compound & space group & functional & result \\
\hline
CdSnSbP & Cc & r2SCAN+rVV10 & shear modulus G 25 GPa; E 65 GPa \\
ErPtSi & Pnma & DFT (r2SCAN) & shear modulus G 71.0 GPa; E 183 GPa; Poisson's ratio σ 0.29; mass per unit volume 11.9 g/cm³; bulk modulus B 146 GPa; universal elastic anisotropy index 0.26 \\
Zr4CoCuAs2 & Pm & DFT (r2SCAN) & shear modulus G 81.6 GPa; E 205 GPa; Poisson's ratio σ 0.26; mass per unit volume 7.40 g/cm³; bulk modulus B 140 GPa; universal elastic anisotropy index 0.35 \\
La4Pt3Te & P63/mmc & DFT (r2SCAN) & shear modulus G 29.2 GPa; E 77.1 GPa; Poisson's ratio σ 0.32; mass per unit volume 9.00 g/cm³; bulk modulus B 70.7 GPa; universal elastic anisotropy index 0.07 \\
Ti2TaPd & P4/mmm & DFT (r2SCAN) & shear modulus G 39.7 GPa; E 110 GPa; Poisson's ratio σ 0.39; mass per unit volume 9.70 g/cm³; bulk modulus B 162 GPa; universal elastic anisotropy index 6.8 \\
pyrochlore Ca2Ir2O7 & - & DFT (r2SCAN) & shear modulus G 89 GPa \\
Pt2FeGa & I4/mmm & DFT (r2SCAN) & shear modulus G 70.4 GPa; E 190 GPa; Poisson's ratio σ 0.35; mass per unit volume 15 g/cm³; bulk modulus B 210 GPa; universal elastic anisotropy index 0.73 \\
MgAg2Zn10 & Fmmm & DFT (r2SCAN) & shear modulus G 24.3 GPa; E 66.5 GPa; Poisson's ratio σ 0.37; mass per unit volume 7.23 g/cm³; bulk modulus B 84.9 GPa; universal elastic anisotropy index 2.7 \\